Formula & Functional & Field gradient Vzz (Al) [×10²¹ V/m²] & Field gradient Vzz (H) [×10²¹ V/m²] & Field gradient's asymmetry (H) & Quadrupole coupling size (H) [MHz] & Highest NQR line (H) [MHz] \\
\hline
cubic Na$_3$AlH$_6$ & r2SCAN & 0.00 & 0.78 & 0.00 & 0.054 & 0.040 \\